{"compound": "HfZrTiNi₂Pd₂As₄", "space_group": "Pm, no. 6", "system": "conduction-band electrons", "method": "HSE06+SOC", "Seebeck coefficient S at T = 600 K and doping concentration 1e+18 cm⁻³ [μV K⁻¹]": -4, "Seebeck coefficient S at T = 600 K and doping concentration 1e+19 cm⁻³ [μV K⁻¹]": -5, "Seebeck coefficient S at T = 600 K and doping concentration 1e+20 cm⁻³ [μV K⁻¹]": -16, "Seebeck coefficient S at T = 600 K and doping concentration 1e+21 cm⁻³ [μV K⁻¹]": -60}